Computed values

r2SCAN+rVV10 run on monoclinic Cu(NH₃)₅F₂·NH₃ in No. 4 finished: second-order elastic constant C46 = -0.2 GPa
r2SCAN run on Sr3Mg3Ga8 in Immm finished: second-order elastic constant C11 = 95.1 GPa, second-order elastic constant C12 = 36.2 GPa, second-order elastic constant C13 = 28.5 GPa, second-order elastic constant C22 = 85.1 GPa, second-order elastic constant C23 = 25.8 GPa, second-order elastic constant C33 = 89.0 GPa
r2SCAN run on monoclinic SrAg₂GeSe₂S₂ in No. 5 finished: second-order elastic constant C46 = -0.4 GPa
r2SCAN run on tetragonal Y₂Pd₄AlSi₃ in No. 115 finished: second-order elastic constant C11 = 204 GPa, second-order elastic constant C12 = 84.6 GPa, second-order elastic constant C13 = 118 GPa, second-order elastic constant C33 = 195 GPa, second-order elastic constant C44 = 61.2 GPa, second-order elastic constant C66 = 42.8 GPa
r2SCAN+U run on orthopyroxene-type CoSiO₃ finished: second-order elastic constant C44 = 60.8 GPa, second-order elastic constant C55 = 71.8 GPa, second-order elastic constant C66 = 65.6 GPa
r2SCAN+rVV10 run on C16H10N4 in C2 finished: second-order elastic constant C44 = 8.4 GPa, second-order elastic constant C55 = 9.6 GPa, second-order elastic constant C66 = 3.0 GPa, second-order elastic constant C15 = -1.0 GPa, second-order elastic constant C25 = 1.2 GPa, second-order elastic constant C35 = 1.0 GPa
r2SCAN run on MoPdPt in Imm2 finished: second-order elastic constant C44 = 168 GPa, second-order elastic constant C55 = 80.5 GPa, second-order elastic constant C66 = 159 GPa
r2SCAN+rVV10 run on triclinic C₂₈H₂₀Cl₆FeN₄ in No. 2 finished: second-order elastic constant C11 = 23.3 GPa, second-order elastic constant C12 = 7.6 GPa, second-order elastic constant C13 = 7.3 GPa, second-order elastic constant C22 = 20.9 GPa, second-order elastic constant C23 = 11.4 GPa, second-order elastic constant C33 = 18.9 GPa